Simulation summary

trigonal intermetallic NbW3Fe8 (P3m1, trigonal) by r2SCAN meta-GGA => nearest neighbours (Fe–Fe) 2.36 Å, nearest neighbours (W–Fe) 2.74 Å, nearest neighbours (Nb–Fe) 2.81 Å
K2Cu(CO3)(PO4) (P-1) by r2SCAN meta-GGA => nearest neighbours (C–O) 1.22 Å, nearest neighbours (P–O) 1.51 Å, nearest neighbours (Cu–O) 1.83 Å, nearest neighbours (K–O) 2.63 Å
orthorhombic Ag2GeS3 (Imm2, orthorhombic) by r2SCAN meta-GGA => nearest neighbours (Ge–S) 2.17 Å, nearest neighbours (Ag–S) 2.53 Å
Y3Rh4 (R-3) by r2SCAN meta-GGA => nearest neighbours (Y–Rh) 2.77 Å, nearest neighbours (Rh–Rh) 2.89 Å
orthorhombic BaSn2IF5 (Pmma, orthorhombic) by r2SCAN+rVV10 => nearest neighbours (Sn–F) 2.07 Å, nearest neighbours (Ba–F) 2.66 Å, nearest neighbours (I–F) 3.57 Å
tetragonal sodium aluminum germanide NaAlGe (P4/nmm, tetragonal) by r2SCAN meta-GGA => nearest neighbours (Al–Ge) 2.60 Å, nearest neighbours (Na–Ge) 3.13 Å
Mg2RhB6 (Pbam) by r2SCAN meta-GGA => nearest neighbours (B–B) 1.71 Å, nearest neighbours (Rh–B) 2.25 Å, nearest neighbours (Mg–B) 2.43 Å
monoclinic thallium plutonium tin sulfide Tl2PuSnS4 (P2/m, monoclinic) by r2SCAN+rVV10 => nearest neighbours (Pu–S) 2.70 Å, nearest neighbours (Sn–S) 2.82 Å, nearest neighbours (Tl–S) 3.17 Å
rhombohedral lead plutonium chloride PbPuCl6 (R-3, rhombohedral) by r2SCAN+rVV10 => nearest neighbours (Pu–Cl) 2.60 Å, nearest neighbours (Pb–Cl) 2.88 Å
monoclinic potassium gold iodide K3AuI (P21/m, monoclinic) by r2SCAN+rVV10 => nearest neighbours (Au–Au) 2.86 Å, nearest neighbours (K–Au) 3.28 Å, nearest neighbours (K–I) 3.57 Å
Ce8MnS17 (C2/m) by r2SCAN meta-GGA => nearest neighbours (Mn–S) 2.33 Å, nearest neighbours (Ce–S) 2.77 Å
monoclinic zinc ruthenium chloride ZnRuCl6 (C2/m, monoclinic) by r2SCAN+rVV10 => nearest neighbours (Ru–Cl) 2.27 Å, nearest neighbours (Zn–Cl) 2.36 Å
cubic La6Al2ON (Fm-3m, cubic) by r2SCAN+rVV10 => nearest neighbours (La–N) 2.50 Å, nearest neighbours (La–O) 2.54 Å, nearest neighbours (La–Al) 3.57 Å
Rb2YZn3F12 (R-3m) by r2SCAN meta-GGA => nearest neighbours (Zn–F) 1.93 Å, nearest neighbours (Y–F) 2.18 Å, nearest neighbours (Rb–F) 3.13 Å
tetragonal strontium copper tin germanide Sr2Cu3SnGe4 (P-4m2, tetragonal) by r2SCAN meta-GGA => nearest neighbours (Cu–Ge) 2.45 Å, nearest neighbours (Sn–Ge) 2.71 Å, nearest neighbours (Sr–Ge) 3.27 Å
triclinic Na4Si2Se5 (P-1, triclinic) by r2SCAN meta-GGA => nearest neighbours (Si–Se) 2.24 Å, nearest neighbours (Na–Se) 2.93 Å
Tl2AgNbS4 (Fddd) by r2SCAN+rVV10 => nearest neighbours (Nb–S) 2.29 Å, nearest neighbours (Ag–S) 2.55 Å, nearest neighbours (Tl–S) 3.18 Å
tetragonal intermetallic BaSrCa2Zn (P4/mmm, tetragonal) by r2SCAN meta-GGA => nearest neighbours (Ca–Zn) 3.01 Å, nearest neighbours (Sr–Zn) 3.13 Å, nearest neighbours (Ba–Sr) 4.26 Å
Li3Ag3ZnF8 (R-3m) by r2SCAN meta-GGA => nearest neighbours (Li–F) 2.01 Å, nearest neighbours (Zn–F) 2.02 Å, nearest neighbours (Ag–F) 2.46 Å
monoclinic cesium neodymium thulium selenide Cs2NdTmSe4 (P2/m, monoclinic) by r2SCAN+rVV10 => nearest neighbours (Tm–Se) 2.85 Å, nearest neighbours (Nd–Se) 2.96 Å, nearest neighbours (Cs–Se) 3.53 Å
cubic thallium palladium chloride TlPdCl3 (Pm-3m, cubic) by r2SCAN meta-GGA => nearest neighbours (Pd–Cl) 2.47 Å, nearest neighbours (Tl–Cl) 3.49 Å
monoclinic radium nickel bromide Ra2NiBr6 (P21/c, monoclinic) by r2SCAN+U+rVV10 => nearest neighbours (Ni–Br) 2.55 Å, nearest neighbours (Ra–Br) 3.36 Å
tetragonal lanthanum scandium iridium germanide La2ScIr3Ge4 (P-4m2, tetragonal) by r2SCAN meta-GGA => nearest neighbours (Ir–Ge) 2.48 Å, nearest neighbours (Sc–Ge) 2.69 Å, nearest neighbours (La–Ge) 3.27 Å
orthorhombic terbium ruthenium silicide Tb2Ru3Si5 (Ibam, orthorhombic) by r2SCAN meta-GGA => nearest neighbours (Ru–Si) 2.37 Å, nearest neighbours (Tb–Si) 2.96 Å
hexagonal intermetallic Ca6RuGa2 (P-62m, hexagonal) by r2SCAN meta-GGA => nearest neighbours (Ca–Ru) 2.89 Å, nearest neighbours (Ca–Ga) 3.24 Å
tetragonal ordered BaGa3.5Al0.5 (P-4m2, tetragonal) by r2SCAN meta-GGA => nearest neighbours (Ga–Ga) 2.61 Å, nearest neighbours (Ga–Al) 2.68 Å, nearest neighbours (Ba–Ga) 3.46 Å
orthorhombic Rb2GeSb2 (Ibam, orthorhombic) by r2SCAN+rVV10 => nearest neighbours (Ge–Sb) 2.67 Å, nearest neighbours (Rb–Ge) 3.68 Å
orthorhombic intermetallic TiRh3Ga2 (Cmmm, orthorhombic) by r2SCAN meta-GGA => nearest neighbours (Rh–Ga) 2.59 Å, nearest neighbours (Ti–Rh) 2.60 Å
tetragonal Ba2Pd4As3P (P-4m2, tetragonal) by r2SCAN meta-GGA => nearest neighbours (Pd–As) 2.51 Å, nearest neighbours (Pd–P) 2.51 Å, nearest neighbours (Ba–As) 3.37 Å
trigonal V4CP2N (P-3m1, trigonal) by r2SCAN meta-GGA => nearest neighbours (V–N) 2.04 Å, nearest neighbours (V–C) 2.06 Å, nearest neighbours (V–P) 2.42 Å
tetragonal intermetallic Pd9Ga2Bi (P4/mmm, tetragonal) by r2SCAN meta-GGA => nearest neighbours (Pd–Ga) 2.71 Å, nearest neighbours (Pd–Pd) 2.73 Å, nearest neighbours (Pd–Bi) 2.82 Å
tetragonal intermetallic MgIn11 (P4/mmm, tetragonal) by r2SCAN meta-GGA => nearest neighbours (In–In) 3.18 Å, nearest neighbours (Mg–In) 3.18 Å